Calculated properties

Crystal; Symmetry; Case; Functional; Remark; Result
ordered MgSe0.5S0.5; I-42d; n-type carriers; r2SCAN + SOC; -; "Seebeck coefficient at 900 K and a carrier concentration of 1e+18 cm⁻³ -476 μV/K; Seebeck coefficient at 900 K and a carrier concentration of 1e+19 cm⁻³ -285 μV/K; Seebeck coefficient at 900 K and a carrier concentration of 1e+20 cm⁻³ -147 μV/K"
RbLaS2; R-3m; positive charge carriers (holes); HSE06 + SOC; -; "Seebeck coefficient at 900 K and a carrier concentration of 1e+18 cm⁻³ 837 μV/K; Seebeck coefficient at 900 K and a carrier concentration of 1e+19 cm⁻³ 639 μV/K; Seebeck coefficient at 900 K and a carrier concentration of 1e+20 cm⁻³ 442 μV/K; Seebeck coefficient at 900 K and a carrier concentration of 1e+21 cm⁻³ 254 μV/K"
ordered Hf0.75Zr0.25O2; I-42m; positive charge carriers (holes); HSE06 + SOC; -; "Seebeck coefficient at 900 K and a carrier concentration of 1e+18 cm⁻³ 898 μV/K; Seebeck coefficient at 900 K and a carrier concentration of 1e+19 cm⁻³ 700 μV/K; Seebeck coefficient at 900 K and a carrier concentration of 1e+20 cm⁻³ 502 μV/K; Seebeck coefficient at 900 K and a carrier concentration of 1e+21 cm⁻³ 305 μV/K"
MoO3; Cmcm; holes; r2SCAN + SOC; -; "Seebeck coefficient at 900 K and a carrier concentration of 1e+18 cm⁻³ 823 μV/K; Seebeck coefficient at 900 K and a carrier concentration of 1e+19 cm⁻³ 625 μV/K; Seebeck coefficient at 900 K and a carrier concentration of 1e+20 cm⁻³ 426 μV/K; Seebeck coefficient at 900 K and a carrier concentration of 1e+21 cm⁻³ 228 μV/K"
InSbSe4; P2/m; positive charge carriers (holes); r2SCAN + SOC; The undoped crystal's own electrons and holes change the coefficient by 10 μV/K or more up to 10²⁰ per cm³ at 300 K, up to 10²¹ at 600 K and up to 10²¹ at 900 K, and the second set's often at heavier doping and lower temperature too. Those values, of which some even have their sign reversed, hang on the overlap, and on giving electrons and holes the same relaxation time. r2SCAN can close a real gap. HSE06 gives these bands a gap of 0.11 eV; "Seebeck coefficient at 900 K and a carrier concentration of 1e+18 cm⁻³ -6 μV/K; Seebeck coefficient at 900 K and a carrier concentration of 1e+19 cm⁻³ -5 μV/K; Seebeck coefficient at 900 K and a carrier concentration of 1e+20 cm⁻³ 7 μV/K; Seebeck coefficient at 900 K and a carrier concentration of 1e+21 cm⁻³ 78 μV/K"
TaO(AsO4); P4/n; n-type carriers; r2SCAN + SOC; -; "Seebeck coefficient at 900 K and a carrier concentration of 1e+18 cm⁻³ -663 μV/K; Seebeck coefficient at 900 K and a carrier concentration of 1e+19 cm⁻³ -465 μV/K; Seebeck coefficient at 900 K and a carrier concentration of 1e+20 cm⁻³ -275 μV/K; Seebeck coefficient at 900 K and a carrier concentration of 1e+21 cm⁻³ -130 μV/K"
cubic perovskite SrGeO3; -; positive charge carriers (holes); r2SCAN + SOC; The undoped crystal's own electrons and holes change the coefficient by 10 μV/K or more up to 10¹⁹ per cm³ at 900 K, and the second set's often at heavier doping and lower temperature too. Those values hang on the gap, and on giving electrons and holes the same relaxation time. r2SCAN usually makes a gap too narrow. HSE06 gives these bands a gap of 2.01 eV; "Seebeck coefficient at 900 K and a carrier concentration of 1e+18 cm⁻³ 276 μV/K; Seebeck coefficient at 900 K and a carrier concentration of 1e+19 cm⁻³ 626 μV/K; Seebeck coefficient at 900 K and a carrier concentration of 1e+20 cm⁻³ 438 μV/K; Seebeck coefficient at 900 K and a carrier concentration of 1e+21 cm⁻³ 243 μV/K"
K2CdCr2O8·2H2O; P-1; holes; HSE06 + SOC; -; "Seebeck coefficient at 900 K and a carrier concentration of 1e+18 cm⁻³ 768 μV/K; Seebeck coefficient at 900 K and a carrier concentration of 1e+19 cm⁻³ 570 μV/K; Seebeck coefficient at 900 K and a carrier concentration of 1e+20 cm⁻³ 372 μV/K; Seebeck coefficient at 900 K and a carrier concentration of 1e+21 cm⁻³ 179 μV/K"
okayamalite (Ca2SiB2O7); -; n-type carriers; HSE06 + SOC; -; "Seebeck coefficient at 900 K and a carrier concentration of 1e+18 cm⁻³ -566 μV/K; Seebeck coefficient at 900 K and a carrier concentration of 1e+19 cm⁻³ -369 μV/K; Seebeck coefficient at 900 K and a carrier concentration of 1e+20 cm⁻³ -183 μV/K; Seebeck coefficient at 900 K and a carrier concentration of 1e+21 cm⁻³ -61 μV/K"
tetragonal Ba2YTaO6; -; positive charge carriers (holes); r2SCAN + SOC; -; "Seebeck coefficient at 900 K and a carrier concentration of 1e+18 cm⁻³ 871 μV/K; Seebeck coefficient at 900 K and a carrier concentration of 1e+19 cm⁻³ 672 μV/K; Seebeck coefficient at 900 K and a carrier concentration of 1e+20 cm⁻³ 474 μV/K; Seebeck coefficient at 900 K and a carrier concentration of 1e+21 cm⁻³ 276 μV/K"
Rb2TeSe2; Cmc21; holes; HSE06 + SOC; -; "Seebeck coefficient at 900 K and a carrier concentration of 1e+18 cm⁻³ 713 μV/K; Seebeck coefficient at 900 K and a carrier concentration of 1e+19 cm⁻³ 522 μV/K; Seebeck coefficient at 900 K and a carrier concentration of 1e+20 cm⁻³ 325 μV/K; Seebeck coefficient at 900 K and a carrier concentration of 1e+21 cm⁻³ 137 μV/K"
YMgAl; P-62m; positive charge carriers (holes); HSE06 + SOC; -; "Seebeck coefficient at 900 K and a carrier concentration of 1e+18 cm⁻³ -22 μV/K; Seebeck coefficient at 900 K and a carrier concentration of 1e+19 cm⁻³ -22 μV/K; Seebeck coefficient at 900 K and a carrier concentration of 1e+20 cm⁻³ -19 μV/K; Seebeck coefficient at 900 K and a carrier concentration of 1e+21 cm⁻³ 23 μV/K"